DFT results

crystal  symmetry  method  result
Mn1 Nb1 O6 Pb2  No. 24  r²SCAN+rVV10  atomic volume 13.5 Å³/atom
As2 Be1 Cs4  No. 166  r²SCAN  mass density 3.77 g/cm3; E$_{coh}$ 2.31 eV/atom
Cu1 Ge1 Mg1  No. 129  GGA-PBEsol  electron-phonon resistivity at 300 K 8.5 μΩ·cm
Cl1 I1 Tl1  No. 15  r²SCAN+rVV10  mass density 5.53 g/cm3; energy relative to competing phases 66 meV per atom; E$_{coh}$ 2.45 eV/atom
Hf2ZrC2N  P-3m1  GGA-PBE  formation energy from the elements -1.29 eV/atom
In2 Pd1 Te3  No. 166  r²SCAN  calculated VBM–CBM gap 0.00 eV
Si2 Ti1 Zr1  No. 11  PET-OMat-S (machine-learned potential)  atomic volume 16.4 Å³/atom
O4 Rh1 Sb1  No. 109  r²SCAN  atomic volume 11.2 Å³/atom